First-principles data

DFT-HSE06 predicts that Zr3NbGa2C2 in P3m1 has a density of states within about 0.2 eV of the Fermi level of 0.281 states/eV per atom.

rev-vdW-DF2 gives CuHf₄Pd in P4/mmm, no. 123 a density of states within about 0.2 eV of the Fermi level of 0.614 states/eV per atom.

DFT-PBEsol gives PuSb in P4/mmm, no. 123 a density of states within about 0.2 eV of the Fermi level of 2.380 states/eV per atom, a mean Fermi velocity of 1.340 10⁵ m/s, a spin polarisation near the Fermi level of 81.81 %, a largest spin moment on one atom of 5.268 μB and an energy relative to the Pm-3m structure of -48.96 meV/atom. Measurements on PuSb (NaCl type, Fm-3m) find an ordered moment of 0.75 μB (for Pu, ferromagnetic phase).

DFT-PBEsol gives AuCuNi₂ in P4/mmm, no. 123 a density of states within about 0.2 eV of the Fermi level of 1.120 states/eV per atom, a mean Fermi velocity of 2.832 10⁵ m/s, a spin polarisation near the Fermi level of -53.05 %, a shear modulus (Hill average) of 69.77 GPa, a Young's modulus (Hill average) of 187.4 GPa and an elastic constant C11 of 254.9 GPa.

DFT-PBEsol gives Al₃Ta in Fm-3m, no. 225 a density of states within about 0.2 eV of the Fermi level of 0.929 states/eV per atom and a mean Fermi velocity of 3.740 10⁵ m/s.

DFT (LDA) gives α-SnO in P4/nmm a density of states within about 0.2 eV of the Fermi level of 0.050 states/eV per atom.

SCAN+rVV10 predicts that AlPd₂Pt₂ in I4/mmm, no. 139 has a density of states within about 0.2 eV of the Fermi level of 0.865 states/eV per atom.

mBEEF gives RuTa₄ in I4/m, no. 87 a density of states within about 0.2 eV of the Fermi level of 0.607 states/eV per atom.

MVS predicts that Pd₂Si₃ in P6₃/mmc, no. 194 has a density of states within about 0.2 eV of the Fermi level of 0.243 states/eV per atom.

DFT-r2SCAN gives MnPd₂Sc in P4/mmm, no. 123 a density of states within about 0.2 eV of the Fermi level of 0.452 states/eV per atom, a mean Fermi velocity of 4.388 10⁵ m/s, a spin polarisation near the Fermi level of -73.94 % and a largest spin moment on one atom of 4.006 μB.

BEEF-vdW predicts that the (11-20) surface of Sr2NiCu in R3m (8.3 Å film) has a density of states within about 0.2 eV of the Fermi level of 0.739 states/eV per atom.

DFT (LDA) predicts that MnCoB2 in Pmc21 (at 6 GPa) has a density of states within about 0.2 eV of the Fermi level of 0.911 states/eV per atom, a spin polarisation near the Fermi level of 11.46 % and a largest spin moment on one atom of 0.551 μB.

r2SCAN-L gives C₂HfNNb₂ in P3m1, no. 156 a density of states within about 0.2 eV of the Fermi level of 0.318 states/eV per atom.

LAK gives ZrN in P63/mmc (remark: doubtful: the k-mesh, or the interpolation on it, may be too coarse) a density of states within about 0.2 eV of the Fermi level of 0.270 states/eV per atom and a mean Fermi velocity of 4.824 10⁵ m/s.

DFT-r2SCAN gives Mn₅Ni in P-62m, no. 189 a density of states within about 0.2 eV of the Fermi level of 1.256 states/eV per atom.

HSEsol predicts that the (110) surface of Ta2Pd3 in I4/mmm (4.0 Å film) has a density of states within about 0.2 eV of the Fermi level of 0.732 states/eV per atom.

BEEF-vdW gives C₃Ti₄ in R3m, no. 160 (with the lattice vectors of Mo₄C₃) a density of states within about 0.2 eV of the Fermi level of 0.469 states/eV per atom.

r2SCAN+SOC gives As₃CuHf₂ in P-4m2, no. 115 a density of states within about 0.2 eV of the Fermi level of 0.341 states/eV per atom.

rev-vdW-DF2 predicts that MoV₆W₃ in Amm2, no. 38 (with the lattice vectors of Nb₆MoW₃) has a density of states within about 0.2 eV of the Fermi level of 1.307 states/eV per atom.

DFT-r2SCAN gives B₃InP₄ in R3m, no. 160 (at a pressure of 10 GPa) a density of states within about 0.2 eV of the Fermi level of 0.144 states/eV per atom.

WC gives Ag2AuSn2 in P3m1 a density of states within about 0.2 eV of the Fermi level of 0.373 states/eV per atom.

TM predicts that AlAu₃Pd₄ in I4/mmm, no. 139 has a density of states within about 0.2 eV of the Fermi level of 0.201 states/eV per atom.

DFT-HSE06 gives Cu₂HfZr₃ in P4/mmm, no. 123 a density of states within about 0.2 eV of the Fermi level of 0.918 states/eV per atom.

HISS predicts that MgCoSb in F-43m has a density of states within about 0.2 eV of the Fermi level of 0.549 states/eV per atom and a mean Fermi velocity of 7.384 10⁵ m/s.